Calculated properties

Within HSE06 with spin–orbit coupling, the Ge0.9375Si0.0625/Sn0.125Si0.875 heterojunction, pseudomorphic on Si(001) is found to have an electron barrier from the first layer into the second of -0.390 eV, a hole barrier from the first layer into the second of 0.491 eV, a calculated first layer's gap of 0.498 eV and a calculated second layer's gap of 0.600 eV.
Within PET-MAD-S 1.6 (machine-learned potential), BaLaS2Br [P4/nmm] is found to have a volume of 30.2 Å³/atom.
B2 FeSi (under biaxial strain of -1% in the (110) plane) was studied in CHGNet 0.3.0 (machine-learned potential), where its lowest optical phonon at the zone centre (negative if imaginary) equals 68.28 cm⁻¹.
K2TlPaF8 [I-4m2] was studied in HSE06, where its calculated least direct gap equals 4.54 eV, its calculated band gap with spin-orbit coupling equals 4.30 eV and its calculated least direct gap with spin-orbit coupling equals 4.33 eV.
Ca_Si in alpha-Si3N4 (6c position, (x, y, z) = (0.08, 0.51, 0), growth chemical potentials minimizing the defect's E_form) was studied in r2SCAN with HSE06 band edges, where its formation energy with Fermi level in mid gap equals 4.14 eV.
Within r2SCAN+rVV10, CsMgBr3 [P6_3/mmc] (at T = 300 K) is found to have a median free path (heat carriers) of 5.3 nm, a median speed (heat carriers) of 2.0 km/s and a median lifetime (heat carriers) of 2.3 ps.
Within r2SCAN+rVV10, Y8PdS3 [P63mc] is found to have a calculated band gap of 0.00 eV.
Within r2SCAN, Pd7SeTe8 [P3m1] (pair in the close arrangement) is found to have a density of states within about 0.4 eV of the Fermi level of 0.533 states/eV per atom and an interaction energy of the pair (negative for attraction) of -0.215 eV.